Simulation summary

Task: estimate the r2SCAN result for LiNiPtGe in Pmmm.
Answer: total magnetic moment per formula unit 0.00 μB